[DFT (r2SCAN)] LiCu4As2 (space group R-3m, #166): cell volume V (hexagonal axes) = 310.0 Å³, number of atoms in the cell = 21, volume per atom = 14.76 Å³